Simulation summary

crystal & space group & functional & CIELAB lightness L* & redness (a*) & colour coordinate b* & chroma in the CIE L*a*b* colour space \\
\hline
orthorhombic Sc₇Sn₃C₂ & Cmmm, No. 65 & DFT-r2SCAN & 74 & -1 & 1 & 1 \\
orthorhombic AuZn₂ & Pnma, No. 62 & DFT-r2SCAN & 82 & 7 & -1 & 7 \\
orthorhombic Y₃RhAg₂ & Cmmm, No. 65 & DFT-r2SCAN & 71 & 7 & 6 & 9 \\
MgZn2-type TmRe₂ & - & DFT-r2SCAN & 83 & 2 & 6 & 6 \\
orthorhombic Sr₃Ag₂In₃ & Cmcm, No. 63 & DFT-r2SCAN & 81 & -1 & 9 & 9 \\
orthorhombic Ba₃Pt₂Zn₃ & Cmcm, No. 63 & DFT-r2SCAN & 78 & 1 & 14 & 14 \\
orthorhombic Au₂In₃Ga₉ & Immm, No. 71 & DFT-r2SCAN & 92 & 0.00 & 0.00 & 0.00 \\
hexagonal CaPd₂Sn & P6₃/mmc, No. 194 & DFT-r2SCAN & 76 & -1 & 15 & 15 \\
SrNiBi2 & C2/m & r2SCAN+rVV10 & 79 & 0.00 & 22 & 22 \\
cubic La₃Ni₃Sb₄ & I4̄3d, No. 220 & DFT-r2SCAN & 71 & 1 & -3 & 4 \\
HoMg2 & P63/mmc & DFT-r2SCAN & 75 & 3 & -7 & 7 \\
tetragonal Ti₃ZnAl₂ & P4/mmm, No. 123 & DFT-r2SCAN & 76 & 1 & 0.00 & 1 \\